## a-Ge$_{24}$Sb$_{37}$Se$_{39}$
r2SCAN+rVV10 results
remark: a learned potential made the glass; its conductivities tend to be high
Cahill–Pohl κ$_{min}$ at 300 K: 0.32 W m⁻¹ K⁻¹
high-T Cahill-Watson-Pohl minimum thermal conductivity: 0.33 W m⁻¹ K⁻¹
longitudinal acoustic velocity: 2.64 km s⁻¹
shear wave velocity: 1.48 km s⁻¹